DFT results

1. Sr3CaO4 in Cmmm, La-on-Ca substitution, at the defect's most favorable μ limit: r2SCAN with HSE06 band edges (remark: further charges may be stable) E_f(q = +1, EF = E_VBM) -4.17 eV, E_f(q = 0, EF = E_VBM) 0.62 eV
2. trirutile MgTa2O6, F-on-O substitution, 8j position, fractional coordinates 0.3, 0.3, 0.32, at the defect's most favourable allowed chemical potentials: r2SCAN with HSE06 band edges (remark: further charges may be stable) E_f(q = +1, EF = E_VBM) -3.28 eV